First-principles data

Crystal & Space group & Case & Method & Remark & Result \\
\hline
sapphire (Al$_2$O$_3$) & - & C-H pair ($\mathrm{C_{Al}}$–$\mathrm{H_{i}}$) & r²SCAN & - & pairing energy (positive = bound) for ($\mathrm{C_{Al}}$-$\mathrm{H_{i}}$)$^{0}$ formed from $\mathrm{C_{Al}}^{-}$ + $\mathrm{H_{i}}^{+}$ 4.12 eV \\
baddeleyite-type HfO$_2$ & - & Lu-F pair ($\mathrm{Lu_{Hf}}$–$\mathrm{F_{i}}$) & r²SCAN & the host may rearrange around Lu_Hf–F_i(-1); Lu_Hf–F_i can rearrange into a lower defect; the host may rearrange around F_i(0); F_i can rearrange into a lower defect & pairing energy (positive = bound) for ($\mathrm{Lu_{Hf}}$-$\mathrm{F_{i}}$)$^{-}$ formed from $\mathrm{Lu_{Hf}}^{-}$ + $\mathrm{F_{i}}^{0}$ 0.46 eV \\
HfZrO4 & Pc & Ga on Hf's site next to Sr on Hf's site, an ordered alloy & r²SCAN & the host may rearrange around Ga_Hf–Sr_Hf(0) & pairing energy (positive = bound) for ($\mathrm{Ga_{Hf}}$-$\mathrm{Sr_{Hf}}$)$^{0}$ formed from $\mathrm{Ga_{Hf}}^{0}$ + $\mathrm{Sr_{Hf}}^{0}$ 1.21 eV \\
3C-SiC & F-43m & N on C's site next to a vacancy of Si & HSE & v_Si can rearrange into a lower defect & pairing energy (positive = bound) for E$_F$ at midgap 1.48 eV; pairing energy (positive = bound) for E$_F$ at the CBM 2.39 eV; pairing energy (positive = bound) for neutral pair from neutral constituents 2.59 eV \\
diamond cubic Si & - & S-Ni pair ($\mathrm{S_{Si}}$–$\mathrm{Ni_{i}}$) & HSE & S_Si–Ni_i(-1) has rearranged away from the named sites & pairing energy (positive = bound) for E$_F$ at the CBM 0.72 eV \\
β-Ga$_2$O$_3$ & C2/m & Be-vacancy pair ($\mathrm{Be_{Ga}}$–$\mathrm{Vac_{Ga}}$) & HSE & Be_Ga–v_Ga(0) can rearrange into a lower defect; Be_Ga–v_Ga can rearrange into a lower defect; v_Ga(+1) can rearrange into a lower defect; the host may rearrange around v_Ga(+1); v_Ga can rearrange into a lower defect & pairing energy (positive = bound) for ($\mathrm{Be_{Ga}}$-$\mathrm{Vac_{Ga}}$)$^{0}$ formed from $\mathrm{Be_{Ga}}^{-}$ + $\mathrm{Vac_{Ga}}^{+}$ 0.22 eV \\
α-quartz SiO$_2$ & P3$_2$21 & C-Ga pair ($\mathrm{C_{Si}}$–$\mathrm{Ga_{Si}}$) & r²SCAN & the host may rearrange around C_Si–Ga_Si(+1) & pairing energy (positive = bound) for ($\mathrm{C_{Si}}$-$\mathrm{Ga_{Si}}$)$^{+}$ formed from $\mathrm{C_{Si}}^{+}$ + $\mathrm{Ga_{Si}}^{0}$ 0.93 eV \\
ZnGaInO$_4$ & P2/m & Al-F pair ($\mathrm{Al_{Ga}}$–$\mathrm{F_{i}}$), an ordered alloy & PBE0 & Al_Ga–F_i can rearrange into a lower defect; F_i can rearrange into a lower defect & pairing energy (positive = bound) for ($\mathrm{Al_{Ga}}$-$\mathrm{F_{i}}$)$^{2+}$ formed from $\mathrm{Al_{Ga}}^{0}$ + $\mathrm{F_{i}}^{2+}$ 0.23 eV; pairing energy (positive = bound) for ($\mathrm{Al_{Ga}}$-$\mathrm{F_{i}}$)$^{0}$ formed from $\mathrm{Al_{Ga}}^{0}$ + $\mathrm{F_{i}}^{0}$ 0.22 eV; pairing energy (positive = bound) for ($\mathrm{Al_{Ga}}$-$\mathrm{F_{i}}$)$^{-}$ formed from $\mathrm{Al_{Ga}}^{0}$ + $\mathrm{F_{i}}^{-}$ 0.15 eV \\
bixbyite In$_2$O$_3$ & - & Ge-Mo pair ($\mathrm{Ge_{In}}$–$\mathrm{Mo_{In}}$) & HSE & - & pairing energy (positive = bound) for ($\mathrm{Ge_{In}}$-$\mathrm{Mo_{In}}$)$^{4+}$ formed from $\mathrm{Ge_{In}}^{+}$ + $\mathrm{Mo_{In}}^{3+}$ -0.69 eV; pairing energy (positive = bound) for ($\mathrm{Ge_{In}}$-$\mathrm{Mo_{In}}$)$^{3+}$ formed from $\mathrm{Ge_{In}}^{+}$ + $\mathrm{Mo_{In}}^{2+}$ -0.48 eV \\
monoclinic ZrO$_2$ & P2$_1$/c & Si-Si pair ($\mathrm{Si_{Zr}}$–$\mathrm{Si_{Zr}}$) & r²SCAN & some electrons of Si_Zr–Si_Zr(-2) may be the host's own; a level of Si_Zr–Si_Zr may be missing & pairing energy (positive = bound) for ($\mathrm{Si_{Zr}}$-$\mathrm{Si_{Zr}}$)$^{2-}$ formed from $\mathrm{Si_{Zr}}^{-}$ + $\mathrm{Si_{Zr}}^{-}$ 0.67 eV \\